Calculated properties

double perovskite Pb2MnWO6 in No. 62 by r²SCAN+U => hole effective mass along b 3.1 m0, c-axis hole effective mass 11 m0, hole effective mass along the a axis 35 m0
Na3SbO4 in P2/c by DFT (r2SCAN) => [101] hole mass 2.7 m0, hole effective mass along b 31 m0